DFT results

At the r2SCAN level, ZrTi3Ge2 (space group I4mm) shows an energy above hull of 34 meV/atom, a cohesive energy of 5.30 eV/atom, a states at Fermi level of 0.55 per eV per atom, an unenhanced Sommerfeld coefficient of 7.80 mJ/(mol K²) and a density of 6.06 g/cm³.
According to r2SCAN, TaW5 (space group Cmmm) has an energy above hull of 0.0 meV/atom, a cohesive energy of 8.04 eV/atom, a states at Fermi level of 0.34 per eV per atom, an unenhanced Sommerfeld coefficient of 4.86 mJ/(mol K²), a density of 18.81 g/cm³ and a formation energy with spin-orbit coupling of -0.076 eV/atom.
At the r²SCAN, harmonic level, SiTe2 (space group P21/c) shows a ratio of the lowest phonon gap's upper edge to its lower (1 if there is no gap) by r2SCAN of 1.16, a zero-point energy by r2SCAN of 31.5 meV per atom and a vibrational entropy at 298 K by r2SCAN of 119.7 J/(mol K).
At the r²SCAN+rVV10, harmonic, at constant volume level, PtTe$_{5}$ (space group P2/m, No. 10) shows a harmonic heat capacity at 298 K by r2SCAN of 146.4 J/(mol K).
At the r2SCAN level, VMoIrPt (space group Pmmm) shows an energy above hull of 51 meV/atom, a cohesive energy of 6.23 eV/atom, a states at Fermi level of 0.51 per eV per atom, an unenhanced Sommerfeld coefficient of 4.84 mJ/(mol K²), a density of 15.44 g/cm³ and a formation energy with spin-orbit coupling of -0.458 eV/atom.
At the r2SCAN level, U2Ti (space group P6/mmm) shows an energy above hull of 0.0 meV/atom, a cohesive energy of 5.30 eV/atom, a states at Fermi level of 1.39 per eV per atom, an unenhanced Sommerfeld coefficient of 9.87 mJ/(mol K²), a density of 16 g/cm³ and a formation energy with spin-orbit coupling of -0.102 eV/atom. Experiment gives it a density of 15.22 g/cm³.
According to r2SCAN, Na4MgSi2Se6 (space group C2) has an isochoric heat capacity (50 K) of 109 J/(mol K), an isochoric heat capacity (100 K) of 209 J/(mol K), an isochoric heat capacity (200 K) of 278 J/(mol K), an isochoric heat capacity (298 K) of 300 J/(mol K), an isochoric heat capacity (600 K) of 317 J/(mol K) and an isochoric heat capacity (1000 K) of 322 J/(mol K).
According to PBEsol+DMFT, Ru5NiIr5Co (space group Imm2) has an electronic heat capacity coefficient γ of 40.70 mJ/(mol K²).